First-principles data

Mg5SrTe6 (space group C2/m, No. 12) by PET-OMAD-S+D3(BJ) (machine-learned potential) → unit-cell volume 625.9 Å³, number of atoms in the cell 24
Ga2Pd5Y (space group Immm, No. 71) by r2SCAN → unit-cell volume (Z = 2) 272.5 Å³, volume per atom 17.03 Å³
Cu2CdSiS4 (space group Pmn21) by r²SCAN+rVV10 → unit-cell volume (16 atoms) 301.9 Å³
BiSr2Sb2 (space group Immm, No. 71) by r²SCAN+rVV10 → unit-cell volume (10 atoms) 331.7 Å³, volume per atom 33.17 Å³
NbTaN2 (space group Pmm2, No. 25) by PET-OMat-S (machine-learned potential) → unit-cell volume 44.13 Å³, number of formula units Z 1
KAgCdS2 (space group P2/c) by r2SCAN → unit-cell volume 264.3 Å³, number of atoms in the cell 10
CdInScSe3 (space group Cmcm, No. 63) by MACE-MPA-0 (machine-learned potential) → unit-cell volume (Z = 4) 642.1 Å³
CaAgCdSi2 (space group I-4m2) by MACE-MPA-0 (machine-learned potential) → unit-cell volume 204.6 Å³, number of formula units Z 2